First-principles data

trigonal ordered Mg₀.₂Zn₀.₈Te (P3m1, No. 156), holes
functional: r2SCAN + SOC
Seebeck coefficient α for a doping density of 1e+18/cm³ at 300 K: 357 μV K⁻¹
Seebeck coefficient α for a doping density of 1e+19/cm³ at 300 K: 177 μV K⁻¹
Seebeck coefficient α for a doping density of 1e+20/cm³ at 300 K: 106 μV K⁻¹
Seebeck coefficient α for a doping density of 1e+21/cm³ at 300 K: 28 μV K⁻¹

Mo2Fe21B6 (Fm-3m)
functional: r2SCAN meta-GGA
nearest-neighbour bond length d(Fe–B): 2.11 angstrom
NN Fe–Fe separation: 2.35 angstrom
nearest-neighbour bond length d(Mo–Fe): 2.44 angstrom

monoclinic Cu₂ZnSiS₄ (copper zinc silicon sulfide) (Pc, No. 7), holes
functional: r2SCAN + SOC
maximum power factor per unit relaxation time (PF/τ) at 300 K: 11 ×10¹⁰ W/(m K² s)
maximum power factor per unit relaxation time (PF/τ) at 600 K: 25 ×10¹⁰ W/(m K² s)
maximum power factor per unit relaxation time (PF/τ) at 900 K: 34 ×10¹⁰ W/(m K² s)

orthorhombic Zr₃Rh₄In (Pmma, No. 51)
functional: r2SCAN meta-GGA
average interband ε₂ between 800 and 2500 nm: 33

rhombohedral AlSbO₃ (R3̄, No. 148), (0001) face
functional: r2SCAN+rVV10
surface semilocal IP: 5.24 eV
surface semi-local DFT electron affinity (EA): 2.11 eV

trigonal BiGaTeO₆ (P3̄1c, No. 163)
functional: r2SCAN meta-GGA
ab-plane effective electron mass: 0.44 m_0
electron effective mass along c: 0.66 m_0

trigonal LiIrS₂ (P3̄m1, No. 164)
functional: GW (G₀W₀@HSE06)
calculated electronic band gap: 2.29 eV

tetragonal Sr₂ZrRh₄Sb₃ (P4̄m2, No. 115)
functional: r2SCAN meta-GGA
⟨V_Bader⟩(Sr): 18.4 Å^3
⟨V_Bader⟩(Zr): 16.2 Å^3
⟨V_Bader⟩(Rh): 23.0 Å^3
⟨V_Bader⟩(Sb): 24.5 Å^3

rhombohedral YNi₂Al (R3̄m, No. 166)
functional: r2SCAN meta-GGA
main component V_zz of the EFG tensor at Al: 4.18 ×10²¹ V/m²
EFG asymmetry parameter η at the Al site: 0.00
magnitude of e²qQ/h at the Al site: 14.8 MHz
highest NQR transition frequency for Al: 4.44 MHz

triclinic Zr₂TaSe₅Te (P1, No. 1), neutral Se vacancy (site 4 of 5), 36 atoms per supercell, pure elements as reference
functional: rev-vdW-DF2
remark: doubtful: it includes the strain energy of another functional's geometry
energy of formation: 2.88 eV

monoclinic NaTl₃Sb₂Te₆ (C2/m, No. 12)
functional: r2SCAN+rVV10
Tl 6s orbital occupancy per atom: 1.7
occupied Tl 6s band centre relative to E_F: -5.12 eV
Tl 6p orbital occupancy per atom: 1.4
Sb 5s orbital occupancy per atom: 1.9
occupied Sb 5s band centre relative to E_F: -8.80 eV
Sb 5p orbital occupancy per atom: 2.7

FeV2Se4 (Cm)
functional: r2SCAN meta-GGA
K_0: 68 GPa